Calculated properties

Q: What does r2SCAN give for SnSSe [No. 109] (uniaxial strain ε = +1% along [110])?
A: The softest optical mode frequency at q = 0 (negative if unstable) is 56.01 cm⁻¹, the directionally averaged lattice thermal conductivity κL at 300 K is 4.307 W m⁻¹ K⁻¹, the κL (⊥ c, 300 K) is 4.356 W m⁻¹ K⁻¹, the c-axis component of the lattice thermal conductivity tensor at 300 K is 4.209 W m⁻¹ K⁻¹ and the isotopically pure lattice thermal conductivity κ_pure at 300 K, averaged over x, y and z is 4.361 W m⁻¹ K⁻¹.

Task: estimate the r²SCAN+rVV10 result for LiSrGdSe3 [C2/m].
Answer: mean Bader atomic volume of lithium 4.0 Å^3, mean Bader atomic volume of strontium 19.5 Å^3, mean Bader atomic volume of gadolinium 17.2 Å^3 and mean Bader atomic volume of selenium 37.6 Å^3

Q: What does HSE06 give for sodium neodymium actinium telluride (Na2NdAcTe4) [No. 10] (remark: 4f levels left out)?
A: The calculated min. direct gap is 2.00 eV, the calculated energy gap including spin-orbit interaction is 1.71 eV and the calculated lowest direct energy gap with spin–orbit effects is 1.74 eV.

Task: estimate the r2SCAN result for PdAgZn2 [Fm-3m].
Answer: L* value 95, a* value -9, CIELAB yellow-blue coordinate b* 40 and colour coordinate C* (CIELAB) 41

Task: estimate the r²SCAN+rVV10 result for sodium barium bromide (Na2Ba5Br12) [No. 12].
Answer: nearest-neighbour bond length d(Na–Br) 2.85 Å and nearest-neighbour bond length d(Ba–Br) 3.08 Å

Q: What does r²SCAN+rVV10 with HSE06 band edges give for R-3m SrCN2(01-12) on P-3m1 BaMg2P2(0001)?
A: The valence band offset Ev(SrCN2) − Ev(BaMg2P2) is -2.28 eV and the conduction band offset Ec(SrCN2) − Ec(BaMg2P2) is 0.37 eV.

Task: estimate the r2SCAN result for La2Ti4O11 [C2/c].
Answer: average volume per atom 12.7 Å³/atom

Q: What does r2SCAN give for sodium vanadium nitride (NaVN2) [No. 122]?
A: The energy above the convex hull is 11 meV per atom, the E_coh is 4.74 eV per atom and the density ρ is 3.15 g/cc.

Q: What does r2SCAN give for intermetallic Ba5Ca7 [No. 25]?
A: The Ca–Ca nearest-neighbor distance is 3.94 Å, the Ba–Ba nearest-neighbor distance is 4.09 Å and the nearest-neighbour bond length d(Ba–Ca) is 4.10 Å.

Task: estimate the r²SCAN+U, at the ground state's structure result for SrB2O4 (strontium metaborate) [No. 60].
Answer: estimated energy of the trivalent cerium 5d state below the bottom of the conduction band 1.01 eV

Task: estimate the r²SCAN+rVV10 result for MgWO3(TeO3) [R3].
Answer: G 32.9 GPa, elastic modulus 80.1 GPa, Poisson's ratio σ 0.22, density ρ 5.76 g/cc, modulus of hydrostatic compression 43.2 GPa and universal anisotropy 1.6

Q: What does r2SCAN give for dysprosium copper tin selenide (Dy3CuSnSe7) [No. 173] (T/K = 600)?
A: The median free path ℓ of the phonons that carry heat is 5.3 nm, the v_median of heat-carrying phonons is 1.6 km s⁻¹ and the median lifetime of heat-carrying phonons is 3.3 ps.

Q: What does r2SCAN give for nickel rhodium germanide (NiRhGe) [No. 62]?
A: The resistivity–mean free path product along the worst axis is 20.1 ×10⁻¹⁶ Ω m².

Task: estimate the r²SCAN with HSE06 band edges result for the O(Se) defect in pyrite-type MgSe2 (growth conditions giving the lowest defect formation energy).
Answer: formation energy for EF in the middle of the band gap 2.24 eV

Q: What does HSE06@PBE give for a nanosheet of ordered In0.75Ga0.25Te (uniaxially strained by +0.75% along a shortest lattice vector)?
A: The calculated smallest valence-to-conduction band gap at the same k-point is 1.923 eV.

Task: estimate the r2SCAN result for tantalum iron arsenide (TaFeAs) [No. 62].
Answer: largest sphere-integrated spin magnetic moment 1.49 μ_B and energy change from the most favourable altermagnetic order to the most favourable competing order -41 meV per magnetic atom

Q: What does r2SCAN give for Rh8In [I4/mmm]?
A: The magnetisation μ0M is 0.31 T and the spin polarization ratio at the Fermi level is -5 %.

Q: What does r2SCAN give for Sr3Ag7In2 [R-3m]?
A: The interband part of Im ε(ω) at a photon energy of 3 eV is 3.4 and the interband part of Im ε(ω) at a photon energy of 5 eV is 4.2.

Task: estimate the SCAN result for strontium cadmium copper arsenide (SrCdCu2As2) [No. 164].
Answer: calculated band-gap energy 0.00 eV

Q: What does r2SCAN give for LiNbO3-type lithium osmate [No. 161] (T/K = 300)?
A: The median free path ℓ of the phonons that carry heat is 60 nm, the v_median of heat-carrying phonons is 3.4 km s⁻¹ and the median lifetime of heat-carrying phonons is 18 ps.

Q: What does MACE-MPA-0+D3(BJ) (machine-learned potential) give for a nanosheet of ordered Zr0.6Ti0.4S2 [No. 12] (1-layer) (remark: doubtful)?
A: The cleavage energy is 0.42 J/m2.

Q: What does r²SCAN with HSE06 band edges give for the Ni(V) defect in AlVO4 (aluminium vanadate) [No. 12] (remark: further charges may be stable)?
A: The number of unpaired spins in charge state +2 is 1, the number of unpaired spins in charge state 0 is 1 and the number of unpaired spins in charge state -2 is 3.

Task: estimate the r²SCAN+SOC result for ordered LaZnAl0.75In0.25 [No. 6] (uniaxial strain ε = -1.5% along [100]).
Answer: calculated band-gap energy 0.00 eV

Task: estimate the Boltzmann equation in PET-MAD, on a structure that the potential relaxed and DFT didn't result for copper zirconium oxide (Cu6ZrO8) [No. 225] (temperature: 300).
Answer: relative coherence contribution to the lattice thermal conductivity at 300 K (BTE, machine-learned potential) 3.74 %, MLIP-BTE ratio of four-phonon to total scattering for heat-conducting modes at T = 300 K 4.7 %, cutoff MFP giving half of the total lattice thermal conductivity at 300 K by the BTE with a machine-learned force field 46.9 nm, MLIP lattice thermal conductivity in the a direction at 300 K from the phonon BTE 8.38 W m⁻¹ K⁻¹, b-axis lattice thermal conductivity at 300 K (machine-learned interatomic potential, phonon BTE) 8.38 W m⁻¹ K⁻¹ and lattice thermal conductivity along [001] at 300 K obtained by solving the BTE with MLIP force constants 8.38 W m⁻¹ K⁻¹

Task: estimate the HSE06 result for Nb3Si5As [No. 5] (remark: without LO-TO splitting).
Answer: highest phonon wavenumber at q = 0 (without LO–TO splitting) 409 cm⁻¹

Q: What does HSE06 + SOC give for the In0.1875Al0.5Ga0.3125As/In0.375Ga0.625As0.8125Sb0.1875 heterojunction, strained to InP (001)?
A: The conduction band offset Ec(In0.375Ga0.625As0.8125Sb0.1875) − Ec(In0.1875Al0.5Ga0.3125As) is -0.496 eV, the valence band offset Ev(In0.1875Al0.5Ga0.3125As) − Ev(In0.375Ga0.625As0.8125Sb0.1875) is -0.390 eV, the calculated Eg(In0.1875Al0.5Ga0.3125As) is 1.39 eV and the calculated Eg(In0.375Ga0.625As0.8125Sb0.1875) is 0.505 eV.

Q: What does r²SCAN+rVV10 give for strontium magnesium cadmium bromide (SrMgCdBr6) [No. 163]?
A: The energy above the convex hull is 38 meV per atom, the E_coh is 3.24 eV per atom and the density ρ is 4.25 g/cc.

Q: What does r2SCAN give for Pd6GaAl [Cmmm]?
A: The occupation n_3p per Al atom is 1.9 and the band center ε_3p − EF of occupied Al states is -3.86 eV.

Task: estimate the r2SCAN result for intermetallic Pd4Au [No. 71].
Answer: G 44 GPa

Task: estimate the LDA result for Sc2GeS4 [C2/m] (remark: doubtful: it includes the strain energy of another functional's geometry).
Answer: formation enthalpy -1.52 eV per atom

Task: estimate the r²SCAN+rVV10 result for Ba3GeO [No. 140].
Answer: energy above the convex hull 9 meV per atom, E_coh 4.27 eV per atom and density ρ 5.47 g/cc

Task: estimate the r²SCAN+rVV10 result for Pt(111) on Ni2B(112) (CuAl2 structure).
Answer: work of interfacial separation per unit area 4.07 J/m2 and interfacial distance 1.75 Å